Calculated properties

orthorhombic BrO4Sm3 (No. 63)
functional: GGA-PBE
unit cell volume (Z = 4): 610.6 Å³

orthorhombic Pd2SiSn (No. 31)
functional: rev-vdW-DF2
unit cell volume (8 atoms): 141.7 Å³

tetragonal O6PbSr2Zr (No. 123)
functional: MACE-MPA-0+D3(BJ) (machine-learned potential)
unit cell volume: 149.8 Å³
number of formula units Z: 1

tetragonal HfSe8Zr3 (No. 115)
functional: r²SCAN
unit cell volume: 288.6 Å³
number of formula units Z: 1